Computed values

* KBaYWO6 (space group F-43m): GGA-PBEsol volume of the unit cell (Z = 4) 573.8 Å³
* Ba2 Ir1 O4 (space group #139): r2SCAN meta-GGA cell volume (14 atoms) 216.2 Å³
* Co1 Ni3 Si4 (space group #11): r2SCAN meta-GGA volume of the conventional unit cell 188.8 Å³, number of atoms in the cell 16
* O2 V1 (space group #194): HSE06+D3(BJ) volume of the unit cell (6 atoms) 59.77 Å³, volume per atom 9.961 Å³
* trigonal Ti$_2$C (space group #166): PET-MAD-S 1.6 (machine-learned potential) cell volume V (hexagonal axes, 9 atoms) 119.3 Å³
* Br4 Rb1 Tl2 (space group #10): r²SCAN+rVV10 volume of the conventional unit cell 294.2 Å³, number of atoms in the cell 7
* Cu3 K6 Mn1 S8 Se4 Ta2 (space group #70): r²SCANh volume of the conventional unit cell (192 atoms) 5157 Å³
* BaCaGa (space group I4mm): r2SCAN meta-GGA unit cell volume (Z = 2) 216.5 Å³, volume per atom 36.08 Å³
* CTe2 (space group Cmce): HSE06+D3(BJ) conventional cell volume (12 atoms) 364.3 Å³
* In1 Sb1 Sn1 (space group #156): SevenNet-l3i5 (machine-learned potential) cell volume 92.63 Å³, number of formula units Z 1, volume per atom 30.88 Å³
* diamond cubic Si (space group #227): GGA-PBEsol unit-cell volume 160.6 Å³, number of atoms in the cell 8
* Cu2 La1 Sn12 Sr1 (space group #139): PET-OMAD-S (machine-learned potential) unit-cell volume 860.9 Å³, number of formula units Z 2, volume per atom 26.90 Å³